Computed values

formula  symmetry  case  functional  remark  result
Y2PbTe  R-3m  -  r2SCAN+rVV10  -  calculated bandgap 0.0 eV
La4Ni2Zn3  P2/m  -  r²SCAN  -  L* value 81; a* 0.00; b* 2; C* 2
CaScRuO₆  P3̄1c, trigonal  -  r²SCAN  -  root-mean-square displacement of Ca along one axis at 298 K 0.092 Å; root-mean-square displacement of Sc along one axis at 298 K 0.097 Å; root-mean-square displacement of Ru along one axis at 298 K 0.077 Å; root-mean-square displacement of O along one axis at 298 K 0.099 Å
Sr₂AgO₂I  R3̄m, rhombohedral  in the unit cell of Sr₂AgO₂Br  HSE  -  calculated min. direct gap 4.166 eV
La₆NiZn₅  Immm, orthorhombic  -  r²SCAN  -  reflectance dip wavelength 660 nm; minimum reflectance of the dip 57 %
Ca₂Sn (dicalcium stannide)  Pnma, orthorhombic  evaluated at temperature T = 300 K  r²SCAN  -  50% thermal conductivity accumulation frequency at 100 nm grain size 50 cm-1; 90% thermal conductivity accumulation frequency at 100 nm grain size 123 cm-1
Mg₂Pd₃Au₄  C2/m, monoclinic  -  r²SCAN  -  volume per atom 16 Å³ per atom
Cs₃CeNd₂S₆  C2/m, monoclinic  -  r2SCAN+rVV10  4f levels left out  E_above_hull 2 meV per atom; mass per unit volume 4.54 g/cc; total magnetic moment without the Nd 4f contribution 1 μB per formula unit